Simulation summary

Within HSE06, the (110) surface plane of NiAs-type IrSn (10.4 Å thick film) (remark: doubtful: it includes the strain energy of another functional's geometry) is found to have an E_surf of 1.33 J m-2.
BaTiNiP₂ [I4̄m2] was studied in r2SCAN, where its P-site V_zz equals 4.08 ×10²¹ V/m² and its phosphorus electric field gradient (EFG) asymmetry parameter equals 0.88.
La₃BeAlS₇ [P6₃] was studied in r2SCAN, where its unsigned quadrupole coupling constant (QCC) of Be equals 0.045 MHz, its position of the highest-frequency peak in the beryllium NQR spectrum equals 0.023 MHz, its Al-site V_zz equals -0.124 ×10²¹ V/m², its aluminum electric field gradient (EFG) asymmetry parameter equals 0.00, its unsigned quadrupole coupling constant (QCC) of Al equals 0.439 MHz and its position of the highest-frequency peak in the aluminum NQR spectrum equals 0.132 MHz.
Rb₂NaRhF₆ [Fm3̄m] was studied in r2SCAN, where its bandgap pressure coefficient α_P equals 25.0 meV/GPa, its calculated V(dE_g/dV) equals -1.22 eV, its calculated logarithmic volume derivative of the minimum direct bandgap equals -1.22 eV and its bulk modulus of elasticity equals 49.1 GPa.
Within r2SCAN+rVV10, Ba₂VSe₄ [P2₁/m] is found to have a spin splitting between the valence band edges of 1.15 eV and a spin splitting between the conduction band edges of 0.77 eV.
Within r2SCAN, Ni4Cu [Immm] is found to have a mean Bader effective charge Q_B of Ni of -0.01 e and a mean Bader effective charge Q_B of Cu of 0.02 e.
Within r2SCAN, SrRh₂Ga₅ [Immm] is found to have a formation energy of -0.60 eV/atom.
Electrons in Na2W4O13 [C2/m] was studied in HSE06 with spin–orbit coupling, where its 300 K Seebeck coefficient when doped to 1e+18 carriers per cubic centimeter equals -554 μV/K, its 300 K Seebeck coefficient when doped to 1e+19 carriers per cubic centimeter equals -356 μV/K, its 300 K Seebeck coefficient when doped to 1e+20 carriers per cubic centimeter equals -161 μV/K and its 300 K Seebeck coefficient when doped to 1e+21 carriers per cubic centimeter equals -24 μV/K.
Within r2SCAN, TiAgZnIn [P4mm] is found to have a magnetization M of 0.00 μB per atom.
Mobile electrons in wurtzite-stannite Cu₂HgSiS₄ was studied in HSE06 with spin–orbit coupling, where its (PF/τ)_max (600 K, abs(S) ≥ 100 μV/K) equals 5.5 ×10¹⁰ W/(m K² s) and its (PF/τ)_max (900 K, abs(S) ≥ 100 μV/K) equals 12 ×10¹⁰ W/(m K² s).
V_O× (site 1 of 2) in Mg₂PtGaO₆ [R3] (40-site supercell, all Δμ = 0 relative to the elemental phases) was studied in MACE-MPA-0 (machine-learned potential), where its E_form equals 2.07 eV.
Within r2SCAN+rVV10 with HSE06 band edges, Im-3m W(110) on C2/c SrAl4O7(001) (remark: this method failed a lab check: a barrier's change between two metals on one substrate) is found to have a Schottky barrier to the conduction band of 1.45 eV and a Schottky barrier to the valence band of 4.14 eV.
Within r2SCAN+U, Sr₂MnNbO₆ [I4/mmm] is found to have a m* of holes parallel to the (001) plane of 1.9 m_0 and a hole effective mass along c of 0.32 m_0.
Within PBEsol, PbFBr [P4/nmm] is found to have a lowest optical-branch frequency at the BZ center (negative for an imaginary mode) of 41.66 cm-1.
Within r2SCAN, YIn(AsO4)2 [I-4m2] (at 600 K) is found to have a frequency below which phonons contribute 50% of κ_L of 72 cm-1 and a frequency below which phonons contribute 90% of κ_L of 242 cm-1.
Within r2SCAN, CrSbS [P213] (at 300 K) is found to have a cubic anharmonicity of the forces at classical thermal amplitudes as a percentage of the harmonic term of 17, a percentage contribution of four-phonon processes to the scattering of heat-carrying phonons of 3 and a Wigner coherence term as a percentage of total κ_L of 1.
Within PBEsol, Cu₃AsTe₂Se₂ [C2] (under uniaxial strain of +1% in the [001] direction) is found to have a lowest optical-branch frequency at the BZ center (negative for an imaginary mode) of 56.49 cm-1.
VTiCN [R3̄m] was studied in SevenNet-l3i5 (machine-learned potential), where its formation energy equals -1.04 eV/atom.
Ca₂Pt₄CuSb₃ [P4̄m2] was studied in r2SCAN, where its n(Pt 5d) per atom summed over filled states equals 9.2, its occupied Pt 5d band center relative to the Fermi level equals -3.62 eV, its n(Cu 3d) per atom summed over filled states equals 9.8, its occupied Cu 3d band center relative to the Fermi level equals -2.37 eV, its n(Sb 5s) per atom summed over filled states equals 1.6 and its occupied Sb 5s band center relative to the Fermi level equals -10.39 eV.
Within r2SCAN, alpha′-gallium sesquisulfide [Cc] is found to have a wavenumber of the most intense Raman band of 226 cm-1, an area % of the strongest Raman peak of 50, a scattering efficiency of the most intense Raman band of 1100 ×10⁻⁹ per cm per sr, a combined scattering efficiency of all Raman-active modes of 2200 ×10⁻⁹ per cm per sr and a mean ε_∞ of 5.47. In the lab, Ga2S3 (γ, F-43m) shows an electronic permittivity of 5.8 (298 K, infrared reflectivity).
La10In3Sb3 [P-62m] was studied in r2SCAN, where its largest magnetic moment from the spin density integrated over an atomic sphere equals 0.19 μ_B.
Within PET-OMAD-S (machine-learned potential), Cs₂HgSiSe₄ [I4̄] is found to have a formation energy of -0.78 eV/atom.
Within r2SCAN, Al₇S₁₀ [R32] is found to have a modulus of rigidity of 21.5 GPa, a Young's modulus (Y) of 50.4 GPa, a ν of 0.17, a crystallographic density D_x of 2.19 g/cm^3, a bulk modulus of elasticity of 25.2 GPa and a universal elastic anisotropy index of 0.18.
Within r2SCAN+rVV10, barium tartrate [P2₁2₁2₁] is found to have an effective electron mass in the a direction of 1.9 m_0, an electron m* (∥ b) of 11 m_0 and an electron mass parallel to the c-axis of 12 m_0.
Within r2SCAN, Sr8In2Sn [Immm] is found to have a magnetization M of 0.13 μB per atom.
Within r2SCAN, Pd9Pt2Bi [P4/mmm] is found to have a Pd 4d partial density of states at the Fermi level per eV per Pd atom of 0.92, a Pt 5d partial density of states at the Fermi level per eV per Pt atom of 1.41, a Bi 6s partial density of states at the Fermi level per eV per Bi atom of 0.093 and a Bi 6p partial density of states at the Fermi level per eV per Bi atom of 0.30.
PtSeS [R3m] was studied in r2SCAN+D4, where its cell volume per atom equals 21.3 Å³/atom.
Within r2SCAN, Y₂FeAl₈ [P4/mmm] is found to have a ρλ along the worst axis of 27.6 ×10⁻¹⁶ Ω m².
Cu₂ZnAlS₄ [I4̄2m] was studied in HSE06, where its calculated bandgap energy equals 0.00 eV.
Within TPSS, ordered NiGa₀.₂₅Al₀.₇₅ [P4/mmm] (remark: doubtful: it includes the strain energy of another functional's geometry) is found to have a formation energy of -0.61 eV/atom.
Within r2SCAN+rVV10, C4H9ClN2 [C2/c] is found to have a conduction-band effective mass of 6.30 m_0.
Within r2SCAN with spin–orbit coupling, Ti₄Fe [I4/mmm] is found to have an orbital moment of Fe for c-axis magnetisation of 0.002 μ_B and an orbital moment μ_L of Fe with magnetisation parallel to [110] of -0.001 μ_B.